r²SCAN predicts that Mo2Co3Rh3 in P-6m2 has a magnetic moment of 0.00 μB/atom.
r²SCAN predicts that Am2 Br1 F4 in R-3m has a magnetic moment of 1.86 μB/atom.
r²SCAN gives Na2Ni2PaS4 in C2/m a magnetic moment of 0.00 μB/atom.
r²SCAN gives Mg1 Mn8 O30 Si10 in P1 (remark: the magnetic order is undecided) a magnetic moment of 0.37 μB/atom.
r²SCAN gives silica in C2/m a magnetic moment of 0.00 μB/atom.
r²SCAN gives CoNb4Se8 in P63/mmc a magnetic moment of 0.00 μB/atom.
r²SCAN predicts that Dy2Ru2GaSi3 in Amm2 (remark: 4f moments left out) has a magnetic moment of 0.00 μB/atom.
r²SCAN gives Al7 Cu24 Mg1 S32 in P-43m a magnetic moment of 0.00 μB/atom.
r²SCAN gives Fe1 H6 Sr2 in Fm-3m a magnetic moment of 0.00 μB/atom.
r2SCAN+rVV10 gives C14H32Gd2O28 in P-1 a magnetic moment of 0.09 μB/atom.
r2SCAN+SOC gives Al1 O6 Ru1 Sr2 in Fm-3m (biaxial ε∥ = +1.5%, (001) plane) (remark: not the ground state) a magnetic moment of 0.30 μB/atom.
DFT-LDA predicts that Ag5 Cr1 in Cmmm has a magnetic moment of 0.70 μB/atom.